DFT results

When ordered Sb2Se0.75S2.25 (P-1, No. 2) is calculated with r²SCAN+SOC (remark: The undoped crystal's own electrons and holes change the coefficient by 10 μV/K or more up to 10¹⁸ per cm³ at 900 K, and the second set's often at heavier doping and lower temperature too. Those values hang on the gap, and on giving electrons and holes the same relaxation time. r2SCAN usually makes a gap too narrow. In the DFT code and without spin-orbit coupling, HSE06 gives these bands a gap of 1.68 eV), the intrinsic S(600 K) along the σ_max axis is -891 μV/K, the intrinsic S(900 K) along the σ_max axis is -627 μV/K, the zero-doping Seebeck coefficient at 600 K in the second most conductive principal direction is 21 μV/K, the zero-doping Seebeck coefficient at 900 K in the second most conductive principal direction is -74 μV/K, the undoped Seebeck coefficient along the third-best conducting direction at 600 K is 26 μV/K and the undoped Seebeck coefficient along the third-best conducting direction at 900 K is -34 μV/K.